FeCoNiIr [Pmmm, #47] by r2SCAN + SOC → μ_orb of Co (spins ∥ a) 0.076 μ_B, orbital moment of Co for c-axis magnetisation 0.076 μ_B
(001) V₂PtNi₈ surface [C2/m, #12], thickness t = 10.8 Å by WC → density of states within about 0.2 eV of the Fermi energy 1.158 states/eV per atom
NbRh₃Ga₂ [P4/mmm, #123] by r2SCAN meta-GGA → electrical resistivity at 300 K 11.0 μΩ·cm
HfZrNi [Fddd, #70] by r2SCAN meta-GGA → optical dielectric constant (real part, 633 nm) -6.2, imaginary dielectric function ε2(633 nm) 24
CsTaCl6 [C2/c] by r2SCAN+rVV10 → energy above the convex hull 0.0 meV per atom, crystal binding energy relative to isolated atoms 4.05 eV atom⁻¹, density 3.88 g cm⁻³, formation energy per atom including spin-orbit coupling -1.923 eV atom⁻¹; vs measured: CsTaCl6 (phase not stated): formation enthalpy -1.8267 eV/atom (single crystal, 298 K)
(11-20) YPt₂In surface [P6₃/mmc, #194] by r2SCAN meta-GGA → WF 3.97 eV
Ba6Sr2Cu7CoO24 [Pmm2] by r2SCAN meta-GGA → magnetic moment per atom 0.06 μB/atom
ordered Mg₀.₅Cd₀.₂₅Zn₀.₂₅S [I-42m, #121], S vacancy by DD-RSH-CAM → (0/+2) transition level above the valence band 2.41 eV, (0/+2) transition level below the conduction band 1.90 eV, (-1/0) acceptor level above the valence band 4.29 eV, (-1/0) acceptor level below the conduction band 0.02 eV
Ba₂AgN [R3m, #160] by GGA-PBEsol → orientationally averaged effective hole mass (harmonic average) 0.716 m0, polycrystalline shear modulus in the Voigt-Reuss-Hill approximation 13.86 GPa, Young's modulus (Voigt–Reuss–Hill average) 36.63 GPa, single-crystal elastic constant C11 46.85 GPa, single-crystal elastic constant C12 29.37 GPa
YNiGa₂Al₄ [P4/mmm, #123] by r2SCAN meta-GGA → formation enthalpy -0.54 eV atom⁻¹
CaLa₃Ni₈ [R3m, #160] by r2SCAN meta-GGA → ħω_p (intraband, unscreened) 2.64 eV, lowest plasmon energy 11.15 eV, −ε′/ε″ (633 nm) 0.01, solar energy absorption of an opaque layer 40 %, VLT (10 nm film) 22 %, spectral width of the indefinite-permittivity range 0.00 eV
Nb₅Ru₆Pt [Immm, #71] by r2SCAN meta-GGA → formation enthalpy -0.31 eV atom⁻¹
YCoCuGe₂ [I-4m2, #119] by r2SCAN + SOC → total spin magnetisation (μ₀M_spin) 0.22 T
tetragonal Rb₂HgO₂(001) on hexagonal MoSe₂(0001) by r2SCAN+rVV10 → work of separation 0.276 J m-2, shortest film–substrate distance 3.58 Å, interfacial dipole energy -1.65 eV
Sc₂Rh₄Pd₂B [I4/mmm, #139] by r2SCAN meta-GGA → formation enthalpy -0.80 eV atom⁻¹
Ca₂CuScO₃Se [P4/nmm, #129] by r2SCAN meta-GGA → average volume of calcium atoms by Bader partitioning 12.9 Å^3, average volume of copper atoms by Bader partitioning 13.7 Å^3, average volume of scandium atoms by Bader partitioning 8.2 Å^3, average volume of oxygen atoms by Bader partitioning 15.4 Å^3, average volume of selenium atoms by Bader partitioning 26.7 Å^3